C2LiN3 (space group Cmcm) by r²SCAN+D3(BJ) -> unit cell volume 262.7 Å³, number of formula units Z 4
elpasolite Cs2NaLaCl6 (space group Fm-3m) by PBEsol -> volume of the unit cell 1297 Å³, number of formula units Z 4